compound & space group & theory & anisotropic Eliashberg T_c (r2SCAN) [K] \\
\hline
PdAu2 & C2/m & anisotropic Eliashberg theory in r2SCAN & 0.0 \\